First-principles data

At the r2SCAN+rVV10 level, a film of CsCl-type TbZn(110) on tetragonal TiAl(101) shows an ideal work of separation of 2.78 J m-2, a d_min (film–substrate) of 2.67 angstrom and an interfacial contact potential of -0.702 eV. According to r2SCAN+rVV10, a film of β-PbF2(110) on tetragonal AgAlSe2(101) has an ideal work of separation of 0.887 J m-2, a d_min (film–substrate) of 1.71 angstrom and an interfacial dipole energy of -1.83 eV. According to r2SCAN+rVV10, a film of hexagonal Mg(0001) on trigonal NiTe2(0001) has an ideal work of separation of 1.09 J m-2, a d_min (film–substrate) of 2.81 angstrom and an interfacial contact potential of -0.798 eV. According to r2SCAN+rVV10, a film of tetragonal ZrO2(100) on orthorhombic ScAlO3(001) has an ideal work of separation of 2.15 J m-2, a d_min (film–substrate) of 2.04 angstrom and an interfacial dipole energy of -0.915 eV. At the r2SCAN+rVV10 level, P6/mmm TaB2(10-12) on Pnma Sr3GeO(010) (remark: this method failed a lab check: work of separation) shows an ideal work of separation of 1.94 J m-2. At the r2SCAN+rVV10 level, Immm V3B4(001) on P21/c Ba2Bi2O5(100) (remark: this method failed a lab check: work of separation) shows an ideal work of separation of 1.82 J m-2. At the r2SCAN+rVV10 level, a film of anti-ThCr2Si2-type Gd2BiO2(001) on monoclinic ZrSe3(001) (remark: this method failed a lab check: work of separation) shows an ideal work of separation of 2.47 J m-2. According to r2SCAN+rVV10, a film of tetragonal TiAlN2(001) [rock salt (100)] on zircon-type TbPO4(110) (remark: this method failed a lab check: work of separation) has an ideal work of separation of 0.934 J m-2. At the r2SCAN+rVV10 level, a film of L21 Co2FeGa(100) on matlockite-type PbBrF(001) (remark: this method failed a lab check: work of separation) shows an ideal work of separation of 1.01 J m-2. According to r2SCAN+rVV10, a film of trigonal Co2AlSi2(01-11) on hexagonal WC(10-10) has an ideal work of separation of 3.46 J m-2, a d_min (film–substrate) of 1.85 angstrom and an interfacial contact potential of -0.813 eV. According to r2SCAN+rVV10, a film of α-Al(100) on monoclinic HfO2(111) (remark: this method failed a lab check: work of separation) has an ideal work of separation of 0.996 J m-2. According to r2SCAN+rVV10, a film of face-centered cubic Ag(100) on perovskite Ti3AlN(100) has an ideal work of separation of 2.93 J m-2, a d_min (film–substrate) of 2.82 angstrom and an interfacial contact potential of 0.24 eV. According to r2SCAN+rVV10, a film of tetragonal Mn2Au(103) on hexagonal C(0001) has an ideal work of separation of 0.43 J m-2, a d_min (film–substrate) of 3.32 angstrom and an interfacial contact potential of 0.23 eV. According to r2SCAN+rVV10, a film of cubic PbTiO3(100) on cubic SnF3(100) has an ideal work of separation of 0.908 J m-2, a d_min (film–substrate) of 1.99 angstrom and an interfacial dipole energy of -1.50 eV. According to r2SCAN+rVV10, a film of cubic Nb3Sn(100) on cubic ZrRu(100) has an ideal work of separation of 4.43 J m-2, a d_min (film–substrate) of 2.38 angstrom and an interfacial contact potential of -0.34 eV. At the r2SCAN+rVV10 level, Os(0001) on CaWO4(001) (scheelite structure) (remark: this method failed a lab check: a work of adhesion's change between two substrates) shows an ideal work of separation of 0.79 J m-2, an adhesion energy Wad (capped at twice the metal's surface energy) of 0.79 J m-2 and an equilibrium wetting angle θeq of 142 deg.